Compound & Space group & Method & Remark & Net magnetic moment [μB/formula unit] \\
\hline
KTa₁₀W₄₀Te₁₀ (potassium tantalum tungsten telluride) & #87 & r2SCAN meta-GGA & - & 0.00 \\
RbTiBr3 & P63/mmc & HSE06 hybrid DFT & doubtful: the k-mesh, or the interpolation on it, may be too coarse; other calculations of this phase find no net moment & 1.00 \\
Mg-Co compound MgCo₈ & #139 & r2SCAN meta-GGA & - & 13.98 \\
ZrGa3 & Pm-3m & r2SCAN meta-GGA & - & 0.00 \\
V₂PbBaCs₂O₈ & #4 & r2SCAN meta-GGA & - & 0.00 \\
CdCoSnSe₄ (cadmium cobalt tin selenide) & #82 & DFT-LDA & not the ground state & 3.01 \\
AgI₃ (silver iodide) & #8 & r2SCAN+rVV10 & - & 0.00 \\
HfAlB₄ (hafnium aluminum boride) & #191 & r2SCAN meta-GGA & - & 0.00 \\
Sn₈Cd₇MgCu₁₆S₃₂ & #121 & r2SCANh & - & 0.00 \\
CsAgCl₂ (cesium silver chloride) & #152 & r2SCAN+rVV10 & - & 0.00 \\
Bi₂Sn₂O₇ (bismuth tin oxide) & #19 & r2SCAN meta-GGA & - & 0.00 \\
LiPt2Zn & Fm-3m & r2SCAN meta-GGA & - & 0.00 \\
TlMg₄SbAs₂ & #123 & r2SCAN meta-GGA & - & 0.00 \\
Tl₄O₄C & #7 & r2SCAN+rVV10 & - & 0.00 \\
TaSn₈Cr₇YAs₇O₄₈ & #35 & r2SCAN+U & the magnetic order is undecided & 3.00 \\
Cu6Au3Si & C2/m & r2SCAN meta-GGA & - & 0.00 \\
CoCl₂ (cobalt chloride) & #217 & r2SCAN+U+rVV10 & - & 0.00 \\
Nb-Co-Ni-Al compound Nb₂Co₈NiAl & #156 & r2SCAN meta-GGA & another spin order may be lower & 11.23 \\
NaPtSb (sodium platinum antimonide) & #194 & r2SCAN+rVV10 & - & 0.00 \\
CsRuIrAs₂ (cesium ruthenium iridium arsenide) & #119 & r2SCAN meta-GGA & - & 0.00 \\
Ti-Mn-Al compound Ti₃Mn₄Al & #123 & r2SCAN meta-GGA & - & 0.00 \\
SrCoF₆ (strontium cobalt fluoride) & #166 & LDA+U & other calculations of this phase find no net moment & 5.00 \\
GdLaO₂ (gadolinium lanthanum oxide) & #12 & PBEsol+SOC & another spin order may be lower & 6.74 \\
LiSrSb (lithium strontium antimonide) & #62 & HSE06 hybrid DFT & - & 0.00 \\
Ba4RhPd3 & P-3m1 & r2SCAN meta-GGA & - & 0.00 \\
Na₂SrAsO₄F & #140 & r2SCAN meta-GGA & - & 0.00 \\
AcBi2NiNpO9 & P21 & r2SCAN+U & - & 0.00 \\
Ta2WVS8 & Pmm2 & HSE06+D3(BJ) & another spin order may be lower & 2.43 \\
Sn₇Cs₂₄As₂Te₂₃ & #1 & HSEsol & - & 0.00 \\
Co4Ni5 & I4/mmm & SOGGA & - & 9.65 \\
ScGd₂O₄Cl & #107 & r2SCAN meta-GGA & - & 0.00 \\
Mg2B2O5 & P-1 & DFT (PBE) & - & 0.00 \\